First-principles data

Task: estimate the r2SCAN+rVV10 result for monoclinic NaAg$_2$ThCl$_8$ in P2/m, monoclinic.
Answer: net magnetic moment 0.00 μB per atom

Task: estimate the r2SCAN meta-GGA result for DyB2C2 in P4/mbm.
Answer: bulk modulus 190 GPa